r²SCAN predicts that Hf2 Mo1 O1 Zr1 [P4/mmm] has a cell volume V of 83.55 Å³, a number of formula units Z of 1 and a volume per atom of 16.71 Å³.

r²SCAN predicts that AlV2S4 [I41/amd] has a cell volume V (Z = 4) of 507.9 Å³ and a volume per atom of 18.14 Å³.

PBEsol predicts that Bi2 O2 Te1 [I4/mmm] has a cell volume V of 198.8 Å³ and a number of atoms in the cell of 10.

r²SCAN gives Ge4 Nb1 Ta1 [C2/m] a cell volume V of 194.0 Å³, a number of formula units Z of 2 and a volume per atom of 16.17 Å³.

PET-OMat-S (machine-learned potential) predicts that Mg3 O4 V1 [P2/c] has a cell volume V (Z = 2) of 159.3 Å³.

r²SCAN gives RbPrO2 [R-3m] a cell volume V (hexagonal axes) of 231.5 Å³ and a number of formula units Z of 3.

PBE+U gives Cs2 O4 Tl3 V1 [Ibam] a cell volume V of 1303 Å³, a number of formula units Z of 4 and a volume per atom of 32.58 Å³.

r2SCAN+rVV10 gives Cs1 In1 S2 [C2/c] a cell volume V (Z = 16) of 2015 Å³ and a volume per atom of 31.49 Å³.

r2SCAN+U gives Fe1 O6 Si2 Zn1 [C2/c] a cell volume V of 453.2 Å³ and a number of formula units Z of 4.

r2SCAN+rVV10 gives As3 Fr1 Rb1 [Fmmm] a cell volume V (Z = 8) of 1509 Å³.

PBE predicts that ordered Sn₀.₂₅Si₀.₁₂₅Ge₀.₆₂₅ [Ima2] has a cell volume V (32 atoms) of 845.6 Å³.

r2SCAN+D3(BJ) gives Hf2 Se6 Ti1 [R3̄] a cell volume V (hexagonal axes) of 651.2 Å³ and a number of formula units Z of 3.

PBEsol gives Pd1 Pt1 Sb4 [P4/mmm] a cell volume V (Z = 1) of 139.7 Å³.

vdW-DF-cx gives BaSrRu2O6 [Amm2] a cell volume V of 252.6 Å³ and a number of formula units Z of 2.

r2SCAN+rVV10 predicts that ScAlNb2Te6 [P-3m1] has a cell volume V (80 atoms) of 2256 Å³.

r²SCAN gives Er1 O4 Tb1 [Cm] a cell volume V of 152.3 Å³ and a number of formula units Z of 2.

PBE predicts that Cu1 Hf2 Pt1 [P4/mmm] has a cell volume V (4 atoms) of 71.10 Å³.

PET-OMat-S (machine-learned potential) gives Mg3 Sn1 Te4 [P4/mmm] a cell volume V of 227.2 Å³ and a number of atoms in the cell of 8.

HSE06 gives Ca3 La2 N3 [I4/mmm] a cell volume V (16 atoms) of 359.4 Å³.

PBEsol gives Ga7P4As3 [R3m] a cell volume V (hexagonal axes) of 889.0 Å³ and a number of atoms in the cell of 42.

HSE06 gives Mg3 Se1 Te2 [Cc] a cell volume V (24 atoms) of 746.1 Å³ and a volume per atom of 31.09 Å³.

r²SCAN gives In3Al2P5 [Imm2] a cell volume V of 469.6 Å³ and a number of atoms in the cell of 20.

PET-OMat-S+D3(BJ) (machine-learned potential) gives C₁₈H₁₂N₄ [P1̄] a cell volume V (34 atoms) of 359.5 Å³.

BEEF-vdW predicts that LaRuNAs [P4/nmm] has a cell volume V (Z = 2) of 141.6 Å³.

r²SCAN predicts that Ag3 Cu4 Sn3 [P3m1] has a cell volume V of 187.3 Å³ and a number of formula units Z of 1.

r2SCAN+rVV10 gives Cl1 Hg2 P3 [C2/c] a cell volume V of 524.4 Å³, a number of formula units Z of 4 and a volume per atom of 21.85 Å³.

HSE06 predicts that Bi1 Br1 Mg1 S2 [C2/m] has a cell volume V (20 atoms) of 481.9 Å³.

PBE+U gives Ca1 O6 Sb2 [Fm3̄m] a cell volume V of 488.8 Å³ and a number of formula units Z of 4.

r2SCAN+rVV10 gives Cd1 I6 Rb1 Sb1 [P312] a cell volume V of 401.4 Å³, a number of atoms in the cell of 9 and a volume per atom of 44.60 Å³.

vdW-DF3-opt2 gives 2H-MoSe2 [P63/mmc] a cell volume V of 122.0 Å³ and a number of formula units Z of 2.

r2SCAN+rVV10 predicts that (C2H6OS)(CH2Cl2) [P-1] has a cell volume V (Z = 2) of 342.0 Å³.

r²SCAN gives O39 Sr20 Ta8 [P1] a cell volume V of 1005 Å³ and a number of atoms in the cell of 67.